Calculated properties

monoclinic Ag₅AsSe₆ (#12) | r2SCAN | width of the energy range where the principal components of Re ε differ in sign: 0.00 eV | average interband contribution to Im(ε) in the 800–2500 nm range: 35
trigonal Rh₂PtGa₂ (#164) | r2SCAN | width of the energy range where the principal components of Re ε differ in sign: 0.00 eV | average interband contribution to Im(ε) in the 800–2500 nm range: 21
orthorhombic Sc₅ZrPd₆ (#71) | r2SCAN | width of the energy range where the principal components of Re ε differ in sign: 0.00 eV | average interband contribution to Im(ε) in the 800–2500 nm range: 13
tetragonal Ca₂PdAu₃Al₄ (#115) | r2SCAN | width of the energy range where the principal components of Re ε differ in sign: 0.00 eV | average interband contribution to Im(ε) in the 800–2500 nm range: 48